Calculated properties

With r²SCAN shifted to the HSE06 gap, we obtain for Y5O4(SeO3)2Br3 (C2/m, #12) an optical absorption edge at 1 μm⁻¹ (direct transitions only) of 5.01 eV, a calculated absorption edge offset above E_g of 0.02 eV, an optical absorption edge at 10 μm⁻¹ (direct transitions only) of 5.16 eV, an optical absorption coefficient for vertical transitions at a wavelength of 589 nm of 0.00 per μm and an ideal solar cell efficiency for a 0.5 μm thick absorber with direct absorption only of 0.0 %.
With r²SCAN shifted to the HSE06 gap, we obtain for AgZrF5 (Immm) an optical absorption edge at 1 μm⁻¹ (direct transitions only) of 5.40 eV, a calculated absorption edge offset above E_g of 0.45 eV, an optical absorption edge at 10 μm⁻¹ (direct transitions only) of 5.65 eV, an optical absorption coefficient for vertical transitions at a wavelength of 589 nm of 0.00 per μm and an ideal solar cell efficiency for a 0.5 μm thick absorber with direct absorption only of 0.0 %.
Calculations on V3OF11 (P1) with r²SCAN+U+rVV10 shifted to the HSE06 gap yield an optical absorption edge at 1 μm⁻¹ (direct transitions only) of 3.56 eV, a calculated absorption edge offset above E_g of 0.05 eV, an optical absorption edge at 10 μm⁻¹ (direct transitions only) of 4.09 eV, an optical absorption coefficient for vertical transitions at a wavelength of 589 nm of 0.00 per μm and an ideal solar cell efficiency for a 0.5 μm thick absorber with direct absorption only of 1.0 %.
Calculations on C13H8O3S (C2/c, #15) with r²SCAN+rVV10 shifted to the HSE06 gap yield an optical absorption edge at 1 μm⁻¹ (direct transitions only) of 3.73 eV, a calculated absorption edge offset above E_g of 0.09 eV, an optical absorption edge at 10 μm⁻¹ (direct transitions only) of 3.82 eV, an optical absorption coefficient for vertical transitions at a wavelength of 589 nm of 0.00 per μm and an ideal solar cell efficiency for a 0.5 μm thick absorber with direct absorption only of 0.5 %.
With r²SCAN+rVV10 shifted to the HSE06 gap, we obtain for CsTlAg2I4 (I222, #23) an optical absorption edge at 1 μm⁻¹ (direct transitions only) of 3.45 eV, a calculated absorption edge offset above E_g of 0.27 eV, an optical absorption edge at 10 μm⁻¹ (direct transitions only) of 3.69 eV, an optical absorption coefficient for vertical transitions at a wavelength of 589 nm of 0.00 per μm and an ideal solar cell efficiency for a 0.5 μm thick absorber with direct absorption only of 1.3 %.
With r²SCAN shifted to the HSE06 gap, we obtain for KAsO3 (P-1) an optical absorption edge at 1 μm⁻¹ (direct transitions only) of 5.75 eV, a calculated absorption edge offset above E_g of 0.38 eV, an optical absorption edge at 10 μm⁻¹ (direct transitions only) of 6.30 eV, an optical absorption coefficient for vertical transitions at a wavelength of 589 nm of 0.00 per μm and an ideal solar cell efficiency for a 0.5 μm thick absorber with direct absorption only of 0.0 %.
With r²SCAN shifted to the HSE06 gap+SOC, we obtain for Sr2UO5 (P21/c, #14) an optical absorption edge at 1 μm⁻¹ (direct transitions only) of 3.91 eV, a calculated absorption edge offset above E_g of 0.15 eV, an optical absorption edge at 10 μm⁻¹ (direct transitions only) of 5.05 eV, an optical absorption coefficient for vertical transitions at a wavelength of 589 nm of 0.00 per μm and an ideal solar cell efficiency for a 0.5 μm thick absorber with direct absorption only of 0.2 %.
With r²SCAN+U+rVV10 shifted to the HSE06 gap, we obtain for MnPaBr6 (R-3, #148) an optical absorption edge at 1 μm⁻¹ (direct transitions only) of 4.60 eV, a calculated absorption edge offset above E_g of 1.44 eV, an optical absorption edge at 10 μm⁻¹ (direct transitions only) of 5.13 eV, an optical absorption coefficient for vertical transitions at a wavelength of 589 nm of 0.00 per μm and an ideal solar cell efficiency for a 0.5 μm thick absorber with direct absorption only of 0.4 %.